Computed values

* S2Cl2 (Fdd2): r2SCAN+rVV10 C11 17.9 GPa, C12 5.0 GPa, C13 6.6 GPa, C22 16.0 GPa, C23 9.1 GPa, C33 13.7 GPa
* Li4Sr3Si2N6 (C2/m): r2SCAN meta-GGA C11 180 GPa, C12 66.3 GPa, C13 63.3 GPa, C22 167 GPa, C23 51.9 GPa, C33 189 GPa
* Y3Ir4P4 (Immm, no. 71): r2SCAN meta-GGA C11 254 GPa, C12 116 GPa, C13 117 GPa, C22 321 GPa, C23 114 GPa, C33 318 GPa
* Cd2OS (Cm, no. 8): r2SCAN meta-GGA C11 113 GPa, C12 53.6 GPa, C13 57.9 GPa, C22 106 GPa, C23 56.9 GPa, C33 78.2 GPa
* C20H44Li2N4 (P-1, no. 2): r2SCAN+rVV10 C44 5.8 GPa, C55 5.2 GPa, C66 5.6 GPa, C14 -1.4 GPa, C15 1.2 GPa, C16 2.4 GPa
* CaLa2Ni4Al2 (C2/m, no. 12): r2SCAN meta-GGA C11 100 GPa, C12 56.3 GPa, C13 58.0 GPa, C22 132 GPa, C23 59.3 GPa, C33 119 GPa
* PtScTaO6 (P42nm): r2SCAN meta-GGA C11 270 GPa, C12 205 GPa, C13 173 GPa, C33 442 GPa, C44 92.0 GPa, C66 212 GPa
* BaSr2F8 (Immm, no. 71): r2SCAN meta-GGA C44 37.0 GPa, C55 12.2 GPa, C66 40.5 GPa
* Y3Co2Ge4 (C2/m, no. 12): r2SCAN meta-GGA C46 8.4 GPa
* antiperovskite Er3AlC: r2SCAN meta-GGA C11 202 GPa, C12 33.9 GPa, C44 69.8 GPa
* FeCoAl2 (P4/mmm, no. 123): r2SCAN meta-GGA C11 312 GPa, C12 68.6 GPa, C13 102 GPa, C33 218 GPa, C44 115 GPa, C66 130 GPa
* C14H18Cl4MoN2 (C2/m, no. 12): r2SCAN+rVV10 C11 29.0 GPa, C12 12.3 GPa, C13 10.3 GPa, C22 17.8 GPa, C23 5.5 GPa, C33 27.0 GPa
* InSnAsSe (P3m1): r2SCAN+rVV10 C11 86.8 GPa, C12 23.4 GPa, C13 17.4 GPa, C33 27.5 GPa, C44 14.3 GPa, C14 -8.7 GPa
* BaHfZn4 (P6/mmm): r2SCAN meta-GGA C11 141 GPa, C12 45.0 GPa, C13 22.3 GPa, C33 112 GPa, C44 17.8 GPa
* Ba2As2O7 (P-1): r2SCAN meta-GGA C44 16.2 GPa, C55 19.4 GPa, C66 13.1 GPa, C14 8.9 GPa, C15 7.9 GPa, C16 -0.7 GPa
* Sr3Te4O11 (P-1, no. 2): r2SCAN meta-GGA C44 19.3 GPa, C55 22.3 GPa, C66 27.0 GPa, C14 2.7 GPa, C15 7.7 GPa, C16 -8.4 GPa
* La2YCu9 (R-3m, no. 166): r2SCAN meta-GGA C11 142 GPa, C12 83.0 GPa, C13 68.6 GPa, C33 150 GPa, C44 34.7 GPa, C14 0.0 GPa
* BaCaCoO4 (P2_1/m, no. 11): r2SCAN+U C46 -6.3 GPa
* zircon-type ScPO4: r2SCAN meta-GGA C11 300 GPa, C12 43.8 GPa, C13 123 GPa, C33 417 GPa, C44 104 GPa, C66 37.6 GPa
* HoReB4 (Pbam, no. 55): r2SCAN meta-GGA C44 200 GPa, C55 204 GPa, C66 229 GPa
* Ag2CrO4 (Fddd, no. 70): r2SCAN meta-GGA C11 89.7 GPa, C12 40.1 GPa, C13 98.0 GPa, C22 61.2 GPa, C23 34.8 GPa, C33 171 GPa
* La2Ni3AuSi4 (P-4m2, no. 115): r2SCAN meta-GGA C11 225 GPa, C12 60.1 GPa, C13 97.7 GPa, C33 208 GPa, C44 90.1 GPa, C66 45.3 GPa
* C2H7CeO8S (P-1, no. 2): r2SCAN+rVV10 C11 107 GPa, C12 22.4 GPa, C13 39.8 GPa, C22 95.1 GPa, C23 26.2 GPa, C33 60.0 GPa
* Cs3As2Cl9 (P-3m1, no. 164): r2SCAN+rVV10 C11 30.2 GPa, C12 9.8 GPa, C13 9.5 GPa, C33 38.6 GPa, C44 9.9 GPa, C14 1.3 GPa